DFT results

the Ba-Ca-Mg compound Ba3Ca12Mg in P4/mmm was studied in r2SCAN, where its permittivity at 633 nm (ε1) equals -8.3 and its permittivity at 633 nm (ε2) equals 6.1.